First-principles data

CdHgSe2 [R-3m] / SCAN+rVV10 / volume of the conventional unit cell (hexagonal axes): 276.6 Å³ / number of atoms in the cell: 12